DFT results

r²SCAN predicts that In1 Ir2 La6 in C2/m, No. 12 has a hyperbolic spectral bandwidth Δ(ħω) of 0.00 eV and an average interband ε₂ between 800 and 2500 nm of 44.
DD-RSH-CAM with spin-orbit coupling predicts that Bi1 La1 O12 Ta2 Y2 in P2/c, No. 13 has a calculated E_gap of 4.38 eV.